| Compound | experiment | Theory | Remark | Result |
|---|---|---|---|---|
| orthorhombic SrHfO3(001)/tetragonal InGaAs2(100) [zincblende (110)] interface, fit 3 | - | r2SCAN+rVV10 with HSE06 band edges | - | valence-band edge of SrHfO3 above that of InGaAs2 -3.74 eV; conduction-band edge of SrHfO3 above that of InGaAs2 1.45 eV |
| cubic MgTe2(110)/cubic BN(110) interface, fit 2 | - | r2SCAN+rVV10 with HSE06 band edges | - | valence-band edge of MgTe2 above that of BN 2.19 eV; conduction-band edge of MgTe2 above that of BN -1.86 eV |
| orthorhombic SrGd2O4(100)/monoclinic Zn2V2O7(021) interface | - | r2SCAN+rVV10 with HSE06 band edges | 4f levels left out | valence-band edge of SrGd2O4 above that of Zn2V2O7 2.38 eV; conduction-band edge of SrGd2O4 above that of Zn2V2O7 4.02 eV |
| Ia-3 Sc2O3(110) on Fd-3m Si(110) | - | r2SCAN+rVV10 with HSE06 band edges | - | valence-band edge of Sc2O3 above that of Si -3.78 eV; conduction-band edge of Sc2O3 above that of Si 0.79 eV |
| hexagonal WS2(0001)/cubic Cu3NbS4(110) interface | - | r2SCAN+rVV10 with HSE06 band edges | - | valence-band edge of WS2 above that of Cu3NbS4 -0.204 eV; conduction-band edge of WS2 above that of Cu3NbS4 -1.28 eV |
| tetragonal Sm2O2Te(103)/cubic GaAs(110) interface | - | r2SCAN+rVV10 with HSE06 band edges | 4f levels left out | valence-band edge of Sm2O2Te above that of GaAs -0.25 eV; conduction-band edge of Sm2O2Te above that of GaAs 0.47 eV |
| R-3m NaErS2(0001) on Fm-3m CaF2(111) | - | r2SCAN+rVV10 with HSE06 band edges | 4f levels left out | valence-band edge of NaErS2 above that of CaF2 5.30 eV; conduction-band edge of NaErS2 above that of CaF2 -1.06 eV |
| tetragonal AgAlSe2(101)/tetragonal AgGaS2(101) interface | - | r2SCAN+rVV10 with HSE06 band edges | - | valence-band edge of AgAlSe2 above that of AgGaS2 0.179 eV; conduction-band edge of AgAlSe2 above that of AgGaS2 0.220 eV |
| orthorhombic MoO3(100)/monoclinic As2Te3(001) interface | - | r2SCAN+rVV10 with HSE06 band edges | - | valence-band edge of MoO3 above that of As2Te3 -3.27 eV; conduction-band edge of MoO3 above that of As2Te3 -0.733 eV |
| cubic GeTe(100)/hexagonal CaIn2P2(10-10) interface | - | r2SCAN+rVV10 with HSE06 band edges | - | valence-band edge of GeTe above that of CaIn2P2 -0.55 eV; conduction-band edge of GeTe above that of CaIn2P2 -1.41 eV |
| tetragonal RbAlF4(001)/rhombohedral MgCN2(01-12) interface | - | r2SCAN+rVV10 with HSE06 band edges | - | valence-band edge of RbAlF4 above that of MgCN2 -0.79 eV; conduction-band edge of RbAlF4 above that of MgCN2 3.85 eV |
| rhombohedral MnTiO3(10-14)/rhombohedral LaAlO3(11-20) interface | - | r2SCAN+rVV10 with HSE06 band edges | - | valence-band edge of MnTiO3 above that of LaAlO3 1.10 eV; conduction-band edge of MnTiO3 above that of LaAlO3 -0.79 eV |
| orthorhombic ScAlO3(001)/trigonal Hf2N2S(01-11) interface | - | r2SCAN+rVV10 with HSE06 band edges | - | valence-band edge of ScAlO3 above that of Hf2N2S -2.51 eV; conduction-band edge of ScAlO3 above that of Hf2N2S 2.28 eV |
| Pnma YScO3(100) on Pnma GdScO3(100) | - | r2SCAN+rVV10 with HSE06 band edges | 4f levels left out | valence-band edge of YScO3 above that of GdScO3 -0.04 eV; conduction-band edge of YScO3 above that of GdScO3 -0.02 eV |
| Cmc21 Sr2Nb2O7(010) on Pm-3m SrTiO3(110) | - | r2SCAN+rVV10 with HSE06 band edges | - | valence-band edge of Sr2Nb2O7 above that of SrTiO3 -0.725 eV; conduction-band edge of Sr2Nb2O7 above that of SrTiO3 -0.00863 eV |
| Fm-3m BaO(100) on Pmc21 AlInN2(010) [wurtzite (10-10)], fit 2 | - | r2SCAN+rVV10 with HSE06 band edges | - | valence-band edge of BaO above that of AlInN2 -0.371 eV; conduction-band edge of BaO above that of AlInN2 0.341 eV |
| cubic C(100)/orthorhombic Ba2ZnSb2(010) interface | - | r2SCAN+rVV10 with HSE06 band edges | - | valence-band edge of C above that of Ba2ZnSb2 -1.06 eV; conduction-band edge of C above that of Ba2ZnSb2 3.63 eV |
| cubic C(100)/cubic IrP3(100) interface | - | r2SCAN+rVV10 with HSE06 band edges | - | valence-band edge of C above that of IrP3 -1.68 eV; conduction-band edge of C above that of IrP3 2.93 eV |
| orthorhombic MgB4(001)/hexagonal BeO(10-10) interface | - | r2SCAN+rVV10 with HSE06 band edges | - | valence-band edge of MgB4 above that of BeO 4.85 eV; conduction-band edge of MgB4 above that of BeO -4.07 eV |
| Pnma Li3PO4(100) on P63/mmc LiNbO2(0001) | - | r2SCAN+rVV10 with HSE06 band edges | - | valence-band edge of Li3PO4 above that of LiNbO2 -4.49 eV; conduction-band edge of Li3PO4 above that of LiNbO2 1.12 eV |
| cubic C(100)/tetragonal PtS(101) interface | - | r2SCAN+rVV10 with HSE06 band edges | - | valence-band edge of C above that of PtS -0.30 eV; conduction-band edge of C above that of PtS 3.44 eV |
| F-43m GaN(100) on I4/mmm Ca4P2O(001) | - | r2SCAN+rVV10 with HSE06 band edges | - | valence-band edge of GaN above that of Ca4P2O -1.20 eV; conduction-band edge of GaN above that of Ca4P2O -0.24 eV |
| TiO2(101) (P4_2/mnm)/monoclinic MgV2O6(001) interface | - | r2SCAN+rVV10 with HSE06 band edges | - | valence-band edge of TiO2 above that of MgV2O6 1.69 eV; conduction-band edge of TiO2 above that of MgV2O6 1.09 eV |
| cubic ZnS(110)/cubic GaP(110) interface | the interface of ZnS with GaP: valence band offset = 0.83 eV (GaP's edge is the higher) | r2SCAN+rVV10 with HSE06 band edges | - | valence-band edge of ZnS above that of GaP -1.09 eV; conduction-band edge of ZnS above that of GaP 0.0994 eV |